DFT results

- rock-salt rubidium iodide: PBE cell volume V 420.6 Å³, number of atoms in the cell 8
- monoclinic NaCaBiTi3O3F12 [Cc, #9]: r2SCANh cell volume V (Z = 4) 1204 Å³
- tetragonal neodymium iron nickel oxide Nd2FeNiO6 [P4/mmm, #123]: PET-OMat-S (machine-learned potential) cell volume V 115.5 Å³, number of atoms in the cell 10
- SrAuSb [Amm2]: SOGGA11 cell volume V (6 atoms) 181.5 Å³, volume per atom 30.25 Å³
- tetragonal AlTaO4 (aluminum tantalate) [P-4m2, #115]: SevenNet-0 (machine-learned potential) cell volume V (Z = 1) 59.83 Å³
- Rb2Li2ZrTe4 [Ibam]: r2SCAN cell volume V 1292 Å³, number of formula units Z 4
- triclinic C6H17AsN2O5 [P-1, #2]: r2SCAN+rVV10 cell volume V 497.2 Å³, number of formula units Z 2, volume per atom 8.020 Å³
- Pt2GeSi2 [P63/mmc]: LDA cell volume V 160.3 Å³, number of formula units Z 2
- monoclinic Ag2GeS3 [Cc, #9]: SevenNet-l3i5 (machine-learned potential) cell volume V 553.2 Å³, number of formula units Z 4
- HgCdTe2 [P-4m2]: PBEsol cell volume V 275.5 Å³, number of formula units Z 2
- hexagonal calcium gallium arsenide CaGa2As2 [P6_3/mmc, #194]: r2SCAN cell volume V 228.9 Å³, number of formula units Z 2, volume per atom 22.89 Å³
- In3AlSe4 [P3m1]: r2SCAN cell volume V (8 atoms) 235.8 Å³
- Rb2AsGeH [P21/m]: r2SCAN+rVV10 cell volume V 278.4 Å³, number of atoms in the cell 10
- Y(SeO4)Cl [C2/m]: r2SCAN cell volume V 447.4 Å³, number of atoms in the cell 28
- monoclinic Na2(N3)Cl [C2/m, #12]: r2SCAN cell volume V (12 atoms) 206.4 Å³
- fluorite-type lutetium dihydride [Fm-3m, #225]: PBE cell volume V 126.0 Å³, number of atoms in the cell 12